Calculated properties

RbAgH$_2$Br$_4$ in I222, No. 23 by DFT-PBEsol => conventional cell volume (Z = 2) 433.5 Å³, volume per atom 27.09 Å³
PtO in P42/mmc by vdW-DF3-opt1 => volume of the unit cell 51.37 Å³, number of formula units Z 2
NH$_4$CoF$_3$ in I4/mcm, No. 140 by r2SCAN+rVV10 => unit cell volume (Z = 4) 272.2 Å³
PtAsSe in P2$_1$3, No. 198 by DFT-r2SCAN => unit cell volume 231.5 Å³, number of atoms in the cell 12